Computed values

| Crystal | Space group | Method | Result |
|---|---|---|---|
| V2WCN2 | P3m1 | PBE | density of states within about 0.2 eV of the Fermi level 0.249 states/eV per atom |
| Ag₂InLi₄ | C2/m | r2SCAN+rVV10 | density 5.01 g/cm³; cohesive energy 2.40 eV/atom; states at Fermi level 0.352 per eV per atom |